{"formula": "palladium copper gallium arsenide (Pd₄CuGaAs)", "sg": "P4/mmm, tetragonal", "xc": "DFT-PBEsol", "lowest optical phonon at the zone centre (negative if imaginary) [cm⁻¹]": 92.72, "resistivity from phonons at 300 K (in the basal plane) [μΩ cm]": 19.00, "resistivity from phonons at 300 K (along c) [μΩ cm]": 13.22, "electron-phonon coupling constant λ": 0.436, "electrons' mean free path at 300 K [nm]": 9.502}
{"formula": "HgPb₃STe₃", "sg": "Amm2, orthorhombic", "xc": "DFT-r2SCAN", "lowest optical phonon at the zone centre (negative if imaginary) [cm⁻¹]": 26.01, "mean lattice thermal conductivity at 300 K [W/(m K)]": 0.580, "mean lattice thermal conductivity at 300 K with a single isotope of each element [W/(m K)]": 0.582}